{"formula": "MgW4O12", "sg": "P1", "xc": "r²SCAN+U and HSE06", "remark": "signs depend on the cell's orientation", "piezoelectric modulus d31 [pC/N]": -1.7, "piezoelectric modulus d32 [pC/N]": -4.5, "piezoelectric modulus d33 [pC/N]": 4.4, "piezoelectric modulus d34 [pC/N]": -7.2, "piezoelectric modulus d35 [pC/N]": 2.9, "piezoelectric modulus d36 [pC/N]": 1.0}
{"formula": "BaLuFe4O7", "sg": "P21", "xc": "r²SCAN+U and HSE06", "remark": "signs depend on the cell's orientation", "piezoelectric modulus d34 [pC/N]": 15.6, "piezoelectric modulus d36 [pC/N]": 9.9}
{"formula": "Sr2Ti6O11N2", "sg": "Cm", "xc": "DFT-r2SCAN", "remark": "signs depend on the cell's orientation", "piezoelectric modulus d11 [pC/N]": -2.1, "piezoelectric modulus d12 [pC/N]": 2.2, "piezoelectric modulus d13 [pC/N]": -5.3, "piezoelectric modulus d15 [pC/N]": 6.0, "piezoelectric modulus d24 [pC/N]": 4.9, "piezoelectric modulus d26 [pC/N]": -8.5}
{"formula": "SrCaZnSbAs", "sg": "Cmc21", "xc": "r²SCAN+rVV10 and r²SCAN", "remark": "signs depend on the cell's orientation", "piezoelectric modulus d15 [pC/N]": 1.6, "piezoelectric modulus d24 [pC/N]": 23.0, "piezoelectric modulus d31 [pC/N]": 0.8, "piezoelectric modulus d32 [pC/N]": 16.9, "piezoelectric modulus d33 [pC/N]": -18.3}
{"formula": "BaFe2(PO4)2", "sg": "P1", "xc": "r²SCAN+U and HSE06", "remark": "signs depend on the cell's orientation", "piezoelectric modulus d11 [pC/N]": 1.4, "piezoelectric modulus d12 [pC/N]": -0.8, "piezoelectric modulus d13 [pC/N]": -0.6, "piezoelectric modulus d14 [pC/N]": 2.2, "piezoelectric modulus d15 [pC/N]": 1.3, "piezoelectric modulus d16 [pC/N]": -1.9}
{"formula": "alpha-bismuth triborate", "sg": "C2", "xc": "DFT-r2SCAN", "remark": "signs depend on the cell's orientation", "piezoelectric modulus d14 [pC/N]": -15.6, "piezoelectric modulus d16 [pC/N]": -11.6, "piezoelectric modulus d21 [pC/N]": 13.3, "piezoelectric modulus d22 [pC/N]": -39.3, "piezoelectric modulus d23 [pC/N]": 0.2, "piezoelectric modulus d25 [pC/N]": 16.9}
{"formula": "Sr2GeSe4", "sg": "P21", "xc": "r²SCAN+rVV10 and r²SCAN", "remark": "signs depend on the cell's orientation", "piezoelectric modulus d34 [pC/N]": 2.7, "piezoelectric modulus d36 [pC/N]": 1.1}
{"formula": "BGSe (BaGa4Se7)", "sg": "Pc", "xc": "r²SCAN+rVV10 and r²SCAN", "remark": "signs depend on the cell's orientation", "piezoelectric modulus d11 [pC/N]": -6.7, "piezoelectric modulus d12 [pC/N]": 1.8, "piezoelectric modulus d13 [pC/N]": 4.2, "piezoelectric modulus d15 [pC/N]": 0.9, "piezoelectric modulus d24 [pC/N]": -11.0, "piezoelectric modulus d26 [pC/N]": -2.4}
{"formula": "MgV5O12", "sg": "P1", "xc": "r²SCAN+U and HSE06", "remark": "signs depend on the cell's orientation", "piezoelectric modulus d21 [pC/N]": 0.6, "piezoelectric modulus d22 [pC/N]": 1.5, "piezoelectric modulus d23 [pC/N]": -1.9, "piezoelectric modulus d24 [pC/N]": 3.2, "piezoelectric modulus d25 [pC/N]": -1.6, "piezoelectric modulus d26 [pC/N]": 0.9}
{"formula": "Li8N2Se", "sg": "I41md", "xc": "DFT-r2SCAN", "remark": "signs depend on the cell's orientation", "piezoelectric modulus d15 [pC/N]": 17.1, "piezoelectric modulus d31 [pC/N]": 2.5, "piezoelectric modulus d33 [pC/N]": -2.5}
{"formula": "BaSiTeO6", "sg": "P312", "xc": "DFT-r2SCAN", "remark": "signs depend on the cell's orientation", "piezoelectric modulus d14 [pC/N]": -5.4, "piezoelectric modulus d22 [pC/N]": -2.2}
{"formula": "Cu4TiTe4", "sg": "I-42m", "xc": "DFT-r2SCAN", "remark": "signs depend on the cell's orientation", "piezoelectric modulus d14 [pC/N]": 3.6, "piezoelectric modulus d36 [pC/N]": 1.3}